{"compound": "Ag1 Au1 Sn2", "space_group": "P-3m1", "method": "PET-MAD-S 1.6 (machine-learned potential)", "unit cell volume (Z = 1) [Å³]": 92.80}
{"compound": "ScB12C2", "space_group": "Imma", "method": "r2SCAN meta-GGA", "unit cell volume [Å³]": 437.4, "number of formula units Z": 4}